DFT-r2SCAN run on tetragonal HfCu (P4/nmm) finished: enthalpy of formation = -0.15 eV atom⁻¹
DFT-r2SCAN run on YScN2 (P4/mmm), 1 + 1 superlattice finished: enthalpy of formation = -2.03 eV atom⁻¹
DFT-r2SCAN run on Ti3Al0.5In0.5C (Pm-3m), random alloy finished: enthalpy of formation = -0.66 eV atom⁻¹
rVV10 run on monoclinic TaSeS (Cm) finished: enthalpy of formation = -0.92 eV atom⁻¹
DFT-r2SCAN run on tetragonal TaFe2Al5 (I4/mmm) finished: enthalpy of formation = -0.25 eV atom⁻¹
DFT-r2SCAN run on monoclinic BaGa4O7 (C2/c) finished: enthalpy of formation = -2.29 eV atom⁻¹
PET-OMat-S (machine-learned potential) run on trigonal ordered PbZnS1.75Se0.25 (P3m1) (remark: doubtful: it includes the strain energy of another functional's geometry) finished: enthalpy of formation = -0.54 eV atom⁻¹
r2SCAN+U run on tetragonal CuSiBO4 (I-4) finished: enthalpy of formation = -2.35 eV atom⁻¹